First-principles data

a hydrogen-like model (on r2SCAN+rVV10's band mass) gives substitutional chlorine on the selenium site in BrHoSe (Pmmn) (remark: a hydrogen-like estimate; 4f levels left out) a donor level below the CBM (DD-RSH-CAM) of 0.08 eV and a min(E_T − E_V, E_C − E_T) for the deepest defect level in DD-RSH-CAM of 0.08 eV.